Simulation summary

With r2SCAN+rVV10, we obtain for Pu2PCl2 (R-3m) a maximum magnetic moment on an individual atom of 4.87 Bohr magnetons, a magnetisation μ0M of 0.00 T, a magnitude of the spin polarization at the Fermi level of 0.00 % and an energy change from FM to the most stable non-FM ordering of -89 meV per magnetic atom.
Calculations on MnPdPt2O6 (P2/m) with r2SCAN+U yield a maximum magnetic moment on an individual atom of 3.39 Bohr magnetons, a magnetisation μ0M of 0.34 T, a magnitude of the spin polarization at the Fermi level of 84 % and an energy change from FM to the most stable non-FM ordering of 14 meV per magnetic atom.
With r2SCAN, we obtain for ZrFeRu2B2 (P-6m2) a maximum magnetic moment on an individual atom of 3.21 Bohr magnetons, a magnetisation μ0M of 0.00 T, a magnitude of the spin polarization at the Fermi level of 0.00 % and an energy change from FM to the most stable non-FM ordering of -79 meV per magnetic atom.
Calculations on Mg8V5O16 (C2/m) with r2SCAN+U (remark: the magnetic order is undecided) yield a maximum magnetic moment on an individual atom of 1.50 Bohr magnetons, a magnetisation μ0M of 0.00 T and an energy change from FM to the most stable non-FM ordering of -37 meV per magnetic atom.
With r2SCAN, we obtain for LaCo9Si4 (I4/mcm) a maximum magnetic moment on an individual atom of 1.66 Bohr magnetons, a magnetisation μ0M of 0.68 T, a magnitude of the spin polarization at the Fermi level of 45 % and an energy change from FM to the most stable non-FM ordering of 21 meV per magnetic atom.
With r2SCAN+rVV10, we obtain for NiHfSe4 (P2) a maximum magnetic moment on an individual atom of 1.27 Bohr magnetons and a magnetisation μ0M of 0.00 T.
Calculations on Ba4Pt (P2/m) with r2SCAN+rVV10 (remark: the magnetic order is undecided) yield a maximum magnetic moment on an individual atom of 0.02 Bohr magnetons, a magnetisation μ0M of 0.02 T and a magnitude of the spin polarization at the Fermi level of 11 %.
Calculations on Sc4Pb2O (I4/mmm) with PBEsol (remark: the magnetic order is undecided) yield a maximum magnetic moment on an individual atom of 0.07 Bohr magnetons, a magnetisation μ0M of 0.04 T, a magnitude of the spin polarization at the Fermi level of 2 % and an energy change from FM to the most stable non-FM ordering of 0.0 meV per magnetic atom.